Computed values

tetragonal NiZnAl4 (I4_1/amd, #141)
functional: SevenNet-l3i5 (machine-learned potential)
cell volume (24 atoms): 391.7 Å³
volume per atom: 16.32 Å³

Mg3CdSe4 (P-43m)
functional: PET-OMat-S (machine-learned potential)
unit cell volume: 221.2 Å³
number of atoms in the cell: 8
volume per atom: 27.66 Å³

orthorhombic LaGaOS2 (Pbcm, #57)
functional: BEEF-vdW
cell volume (Z = 4): 380.9 Å³
volume per atom: 19.04 Å³

monoclinic Ga3AlN4 (Cm, #8)
functional: optB88-vdW
unit cell volume: 185.4 Å³
number of formula units Z: 2
volume per atom: 11.58 Å³